At the PBE0 level, an yttrium atom occupying an aluminum lattice site (YAl) in wurtzite AlN (remark: at or just beyond a band edge in HSE06) shows an E(-/0) - E_VBM of 6.24 eV and an E_CBM - E(-/0) of 0.08 eV.
At the r2SCAN with HSE06 band edges level, a lithium atom occupying a zinc lattice site (LiZn) in YZnAsO (P4/nmm, #129) shows an E(-/0) - E_VBM of 0.01 eV and an E_CBM - E(-/0) of 1.79 eV.
According to DD-RSH-CAM, an aluminum atom occupying a silicon lattice site (AlSi) in GeSiS4 (I-4, #82) (remark: further charges may be stable) has an E(-/+) - E_VBM of 0.97 eV and an E_CBM - E(-/+) of 3.37 eV.
According to DFT-r2SCAN, a lutetium atom occupying a hafnium lattice site complexed with an yttrium atom occupying a hafnium lattice site (LuHf–YHf) in monoclinic HfO2 (remark: the host may rearrange around Lu_Hf–Y_Hf(+1)) has an E(0/+) - E_VBM of -0.01 eV.
At the DFT-HSE06 level, a fluorine atom occupying an oxygen lattice site complexed with an oxygen vacancy (FO–VO) in θ-Al2O3 shows an E(+/3+) - E_VBM of 2.81 eV, an E_CBM - E(+/3+) of 3.76 eV, an E(0/+) - E_VBM of 5.76 eV, an E_CBM - E(0/+) of 0.81 eV, an E(-/0) - E_VBM of 5.92 eV and an E_CBM - E(-/0) of 0.65 eV.
At the r2SCAN with HSE06 band edges level, a gallium vacancy (VGa) in Sr3Ga3SbSi2O14 (P321, #150) shows an E(2+/3+) - E_VBM of 0.81 eV, an E_CBM - E(2+/3+) of 4.70 eV, an E(+/2+) - E_VBM of 1.49 eV, an E_CBM - E(+/2+) of 4.02 eV, an E(3-/2-) - E_VBM of 2.95 eV and an E_CBM - E(3-/2-) of 2.56 eV.
According to r2SCAN with HSE06 band edges, Mg vacancy in MgP4 (P21/c) (remark: further charges may be stable) has an E(-/0) - E_VBM of 0.04 eV, an E_CBM - E(-/0) of 1.16 eV, an E(2-/-) - E_VBM of 0.16 eV and an E_CBM - E(2-/-) of 1.04 eV.
At the r2SCAN with HSE06 band edges level, W vacancy in Sc6WO12 (R-3) shows an E(3+/4+) - E_VBM of 1.20 eV, an E_CBM - E(3+/4+) of 3.46 eV, an E(2-/-) - E_VBM of 1.98 eV, an E_CBM - E(2-/-) of 2.68 eV, an E(6-/2-) - E_VBM of 2.42 eV and an E_CBM - E(6-/2-) of 2.24 eV.
According to DD-RSH-CAM, a phosphorus atom occupying a gallium lattice site (PGa) in zinc-blende GaAs (F-43m, #216) has an E(+/2+) - E_VBM of 0.70 eV, an E_CBM - E(+/2+) of 0.83 eV, an E(0/+) - E_VBM of 1.00 eV and an E_CBM - E(0/+) of 0.53 eV.
According to DFT-r2SCAN, C on O's site next to Fe on Ga's site in β-Ga2O3 (C2/m) has an E(+/3+) - E_VBM of 1.21 eV, an E(0/+) - E_VBM of 1.55 eV, an E(-/0) - E_VBM of 2.71 eV and an E(2-/-) - E_VBM of 3.47 eV.
At the DFT-HSE06 level, a copper vacancy (VCu) in CuInGeSe4 (I-4, #82) shows an E(-/0) - E_VBM of 0.07 eV and an E_CBM - E(-/0) of 1.67 eV.